Simulation summary

r2SCAN+U run on orthorhombic NiPd₃O₄ (Pnnm) finished: unit cell volume (Z = 2) = 193.3 Å³, volume per atom = 12.08 Å³
PET-MAD-S 1.6 (machine-learned potential) run on tetragonal Zr₂AgAl (I4/mmm) finished: unit-cell volume (Z = 2) = 155.3 Å³
r2SCAN meta-GGA run on triclinic HfZr₈Co₂ (P-1) finished: volume of the unit cell (Z = 1) = 229.4 Å³
HSE06 hybrid DFT run on orthorhombic Sc₂ZrNiCu₂Al₃ (Amm2) finished: volume of the conventional unit cell = 294.3 Å³, number of formula units Z = 2